Simulation summary

MnRb2I4 in No. 11 by r2SCAN+U+rVV10 => total magnetic moment per atom 0.00 μ_B/atom
SrGe3 in No. 139 by r²SCAN => total magnetic moment per atom 0.00 μ_B/atom